Simulation summary

We ran r2SCAN+rVV10 on Ba2Pd4GaSn in P2/m and found that its unit cell volume (8 atoms) is 194.8 Å³ and its volume per atom is 24.35 Å³.
When purple plague (AuAl2) in Fm-3m is calculated with DFT-r2SCAN, the volume of the conventional unit cell is 217.1 Å³ and the number of atoms in the cell is 12.
We ran PBE+U on TbGd4Ag2Sb in I4/mcm and found that its conventional cell volume is 889.9 Å³ and its number of formula units Z is 4.
When Pd3Co7 in C2/m is calculated with PET-OMat-S (machine-learned potential), the cell volume V is 247.0 Å³ and the number of atoms in the cell is 20.
We ran DFT-PBEsol on TaTi3O8 in R-3 and found that its conventional cell volume (hexagonal axes, Z = 3) is 352.7 Å³ and its volume per atom is 9.797 Å³.
When CdGeBr4 in C2/m is calculated with r2SCAN+rVV10, the unit cell volume (12 atoms) is 347.7 Å³ and the volume per atom is 28.98 Å³.
We ran r2SCAN+rVV10 on LaNbF7 in C2/c and found that its unit cell volume (Z = 8) is 940.3 Å³.
We ran r2SCAN+rVV10 on Li3Ti4NiPt3In3Sn in Cm and found that its cell volume V (Z = 2) is 481.2 Å³ and its volume per atom is 16.04 Å³.
We ran optB88-vdW on Mo3WS5Se3 in P3m1 and found that its volume of the unit cell is 235.2 Å³, its number of atoms in the cell is 12 and its volume per atom is 19.60 Å³.
When HfTaSiGe in P21/m is calculated with DFT-r2SCAN, the unit cell volume (Z = 2) is 132.8 Å³.
When HfMoInN in P-3m1 is calculated with MACE-MPA-0 (machine-learned potential), the cell volume V is 128.1 Å³ and the number of formula units Z is 2.
When argyrodite Li6PO5Cl is calculated with LAK, the cell volume V (Z = 4) is 558.4 Å³.
When CsNiThSe3 in P-1 is calculated with r2SCAN+rVV10, the conventional cell volume (Z = 2) is 375.0 Å³.
We ran DFT-PBE on Na2B8O13 in P21/c and found that its conventional cell volume is 1036 Å³ and its number of atoms in the cell is 92.
When Ca2FeN2 in C2/m is calculated with DFT-PBEsol (remark: not the ground state), the cell volume V is 294.8 Å³ and the number of formula units Z is 4.
When Ba2ScBiPb2O9 in Cmmm is calculated with DFT-r2SCAN, the unit-cell volume is 450.4 Å³ and the number of formula units Z is 2.
We ran DFT-r2SCAN on HfNiAl in P-62m and found that its cell volume (Z = 3) is 138.2 Å³ and its volume per atom is 15.36 Å³.
When Fe2Pt in I41/amd is calculated with MACE-MPA-0 (machine-learned potential), the conventional cell volume (24 atoms) is 322.9 Å³ and the volume per atom is 13.46 Å³.
We ran Stillinger-Weber (force field) on Cd5S4Se in R3m and found that its unit cell volume (hexagonal axes) is 761.7 Å³ and its number of atoms in the cell is 30.
When SeS2 in C2 is calculated with PET-OMAD-S+D3(BJ) (machine-learned potential) (remark: doubtful: it relaxed to a cell whose proportions differ from the given one's by over 8%), the cell volume (6 atoms) is 124.3 Å³.
We ran DFT-r2SCAN on La4Ti5O2S12 in Amm2 and found that its unit cell volume (Z = 4) is 1817 Å³.
We ran DFT-PBE on ZrOHCl in Pmm2 and found that its volume of the unit cell is 57.29 Å³ and its number of formula units Z is 1.
We ran DFT-r2SCAN on Sr3OTe2 in Pnma and found that its volume of the conventional unit cell is 757.2 Å³ and its number of formula units Z is 4.
When CuAuSn in I4/mmm is calculated with DFT-HSE06, the cell volume V is 219.3 Å³, the number of formula units Z is 4 and the volume per atom is 18.28 Å³.
We ran DFT-r2SCAN on Li2AuO2 in I4/mmm and found that its unit-cell volume is 102.6 Å³, its number of atoms in the cell is 10 and its volume per atom is 10.26 Å³.
When LaTeCl in P4/nmm is calculated with r2SCAN+D4, the volume of the unit cell (Z = 2) is 171.1 Å³.
When YIrSi3 in I4mm is calculated with DFT-r2SCAN, the volume of the unit cell is 170.7 Å³, the number of atoms in the cell is 10 and the volume per atom is 17.07 Å³.
When Ge2Si in I-4m2 is calculated with DFT-r2SCAN, the conventional cell volume (Z = 4) is 261.6 Å³.
When HfTi2O6 in C2 is calculated with MACE-MPA-0 (machine-learned potential), the volume of the conventional unit cell (18 atoms) is 371.4 Å³ and the volume per atom is 20.64 Å³.
When Mg3TiPt12 in P4/mmm is calculated with DFT-r2SCAN, the cell volume is 241.8 Å³ and the number of atoms in the cell is 16.
We ran rev-vdW-DF2 on NbPt2SSe5 in P3m1 and found that its unit cell volume (Z = 1) is 191.1 Å³.
We ran MACE-MPA-0 (machine-learned potential) on Nb2MoW5 in Immm and found that its unit cell volume is 263.2 Å³ and its number of atoms in the cell is 16.